Calculated properties

According to r2SCAN meta-GGA, Ca2 In3 Sn3 in Pmmm, orthorhombic has a field gradient Vzz (Ca) of 0.52 ×10²¹ V/m², a field gradient's asymmetry (Ca) of 0.12, a quadrupole coupling size (Ca) of 0.509 MHz and a highest NQR line (Ca) of 0.109 MHz.
At the r2SCAN meta-GGA level, Ba1 Mn2 O4 in P2_1/m, monoclinic shows a largest atomic moment of 3.24 μB, a magnetisation of 0.00 T and a lead of parallel spins over the best other order of -105 meV per magnetic atom.
At the r2SCAN+rVV10 level, amorphous Ge7S55Te38 (remark: a learned potential made the glass) shows a density of 3.96 g/cm³.
At the r2SCAN+U level, the (01-12) B2 Cr1 Ga1 O6 surface in R-3, rhombohedral (outermost layer half a plane of O, subsurface half a plane of B2O2, half a plane of O and GaCr, from the bulk band edges) shows a surface ionization energy of 8.2 eV.
At the r2SCAN meta-GGA level, Ni3 Zn2 in R-3m, rhombohedral shows a field gradient Vzz (Zn) of 1.84 ×10²¹ V/m², a field gradient's asymmetry (Zn) of 0.00, a quadrupole coupling size (Zn) of 5.43 MHz and a highest NQR line (Zn) of 1.63 MHz.
At the r2SCAN meta-GGA level, calcium pentafluoroaluminate in P2_1/c, monoclinic shows a field gradient Vzz (Ca) of 2.28 ×10²¹ V/m², a field gradient's asymmetry (Ca) of 0.98, a quadrupole coupling size (Ca) of 2.25 MHz, a highest NQR line (Ca) of 0.432 MHz, a field gradient Vzz (Al) of 2.35 ×10²¹ V/m² and a field gradient's asymmetry (Al) of 0.10.
According to DFT (PBEsol), Al1 Cu2 Sc2 in Immm, orthorhombic has a lowest optical phonon at the zone centre (negative if imaginary) of 117.2 cm⁻¹.
According to r2SCAN meta-GGA, In2 Ni6 Sc3 in Im-3m, cubic has an electrons per atom (filled shells, In 5p) of 2.7 and a band centre from the Fermi level (filled shells, In 5p) of -3.24 eV.
At the r2SCAN+rVV10 level, K3 Np1 Se6 Sn2 in C2/m, monoclinic shows a band centre from the Fermi level (filled shells, Sn 5s) of -5.66 eV, an electrons per atom (filled shells, Sn 5p) of 1.7, an electrons per atom (filled shells, Se 4p) of 4.7 and a band centre from the Fermi level (filled shells, Se 4p) of -2.42 eV.
According to r2SCAN+rVV10, LaPd3(100) (Pm-3m) on a TbNiSb(100) (F-43m) substrate has a shortest distance across of 2.48 Å and an interface dipole of 1.28 eV.
According to r2SCAN meta-GGA, Au2 Pd8 Te1 in C2/m, monoclinic has an elastic constant (C44) of 54.7 GPa, an elastic constant (C55) of 23.8 GPa, an elastic constant (C66) of 42.0 GPa, an elastic constant (C15) of -21.6 GPa, an elastic constant (C25) of -11.0 GPa and an elastic constant (C35) of 23.9 GPa.
At the PET-OMAD-S (machine-learned potential) level, Mo1 Ni5 in Cmmm, orthorhombic (remark: without LO-TO splitting) shows a highest zone-center phonon frequency of 274 cm⁻¹.
According to r2SCAN meta-GGA, rubidium hexatitanate in C2/m, monoclinic has a mean Bader charge (Rb) of 0.87 e, a mean Bader charge (Ti) of 2.32 e and a mean Bader charge (O) of -1.21 e.
At the r2SCAN meta-GGA level, Ba1 Ga5 Pt2 in Immm, orthorhombic shows a mean Bader basin volume (Ba) of 25.6 Å³, a mean Bader basin volume (Pt) of 24.6 Å³ and a mean Bader basin volume (Ga) of 16.9 Å³.
At the r2SCAN+rVV10 level, F6 In2 Zr1 in P-3m1, trigonal (-3.6% biaxial strain in the (0001) plane, other dimensions held) shows an energy relative to the unstrained cell of 7.797 meV/atom and a mean in-plane stress, positive in tension of -2.203 GPa.
According to r2SCAN meta-GGA, N2 S3 Sm4 in C2/m, monoclinic (at 600 K) has a median free path (heat carriers) of 23 nm, a median speed (heat carriers) of 2.4 km/s and a median lifetime (heat carriers) of 9.1 ps.
According to r2SCAN+rVV10, Co3 Pd1 Se8 in C2/m, monoclinic has a nearest neighbours (Co–Se) of 2.36 Å and a nearest neighbours (Pd–Se) of 2.48 Å.
According to r2SCAN meta-GGA, Ga5 In1 in Immm, orthorhombic has a reflectance (450 nm) of 85 %, a reflectance (550 nm) of 84 %, a reflectance (633 nm) of 83 % and a reflectance (650 nm) of 83 %.
At the perturbation theory (r2SCAN) level, tin sesquiselenide in Pnma, orthorhombic shows an electronic permittivity, as AMSET was given it of 11.7.
At the r2SCAN+U+rVV10 level, I5 K2 Mn1 in I4mm, tetragonal shows a formation energy of -1.1 eV per atom.
According to r2SCAN meta-GGA, Pt7 Si4 Y3 in C2/m, monoclinic has a wavelength (dip in reflectance) of 580 nm and a reflectance (dip in reflectance) of 44 %.
According to r2SCAN+rVV10, Bi2 Rh1 Y1 in I4/mmm, tetragonal has a nearest neighbours (Rh–Bi) of 2.75 Å, a nearest neighbours (Y–Rh) of 3.12 Å and a nearest neighbours (Bi–Bi) of 3.21 Å.
According to r2SCAN meta-GGA, Ge2 Pd3 Y2 in C2/m, monoclinic has a width of hyperbolic range of 0.00 eV and a mean interband ε2 from 800 to 2500 nm of 31.
At the r2SCAN+D3(BJ) level, CdI2-type hafnium ditelluride (+3.6% shear strain between [11-20] and [0001]) shows a density of states within about 0.2 eV of the Fermi level of 0.162 states/eV per atom, a mean Fermi velocity of 3.647 10⁵ m/s, an energy relative to the unstrained cell of 1.643 meV/atom and a shear stress of 0.487 GPa.